When triclinic SmAgUO5 (P-1, triclinic) is calculated with r²SCAN, the density is 7.85 g/cm³ and the energy above competing phases is 14 meV/atom.
When orthorhombic Y2Rh2Ir3B4 (Fmmm, orthorhombic) is calculated with r²SCAN, the nearest neighbours (Rh–B) is 2.11 Å, the nearest neighbours (Ir–B) is 2.14 Å and the nearest neighbours (Y–B) is 2.98 Å.